Calculated properties

cubic germanium selenide by SCAN -> conventional cell volume (Z = 4) 175.8 Å³
lacunar spinel Nb4GaS8 by r2SCAN-L -> unit cell volume 1016 Å³, number of formula units Z 4, volume per atom 19.54 Å³